Computed values

compound & space group & system & functional & result \\
\hline
tetragonal GaCrGeO$_{6}$ & P4$_{2}$nm & 600 K & r2SCAN+U & frequency at which the normalised accumulated lattice thermal conductivity for 100 nm crystallites reaches 50% 121 cm-1; frequency at which the normalised accumulated lattice thermal conductivity for 100 nm crystallites reaches 90% 297 cm-1 \\
monoclinic Pb$_{2}$CdSn$_{3}$Se$_{6}$ & C2/m & - & PET-MAD-S 1.6 (machine-learned potential) & lowest optical phonon frequency at Γ (imaginary shown as negative) -27.70 cm-1 \\